{"compound": "Ca₂Bi₂O₇", "space_group": "P-1", "method": "r2SCAN+rVV10", "unit cell volume [Å³]": 347.0, "number of formula units Z": 2}
{"compound": "NiAl2", "space_group": "P21/m", "method": "rVV10", "unit cell volume [Å³]": 82.34, "number of atoms in the cell": 6}
{"compound": "cheremnykhite (Pb₃Zn₃V₂TeO₁₄)", "method": "r2SCAN+rVV10", "volume of the unit cell [Å³]": 328.7, "number of formula units Z": 1}
{"compound": "SrCu₆HgIn₆O₁₄", "space_group": "R-3", "method": "PBEsol", "unit-cell volume (hexagonal axes, Z = 3) [Å³]": 1200}
{"compound": "GdVO4", "space_group": "I41/amd", "method": "CHGNet 0.3.0 (machine-learned potential)", "conventional cell volume (24 atoms) [Å³]": 341.8}
{"compound": "Pt₄GeTe₅", "space_group": "R-3m", "method": "PBEsol", "volume of the conventional unit cell (hexagonal axes, Z = 3) [Å³]": 645.2}
{"compound": "Y₃LuO₆", "space_group": "Cm", "method": "MACE-MPA-0 (machine-learned potential)", "unit-cell volume [Å³]": 271.5, "number of formula units Z": 2, "volume per atom [Å³]": 13.57}
{"compound": "AuN₂", "space_group": "Fmmm", "method": "rev-vdW-DF2", "unit cell volume [Å³]": 184.5, "number of formula units Z": 4, "volume per atom [Å³]": 15.38}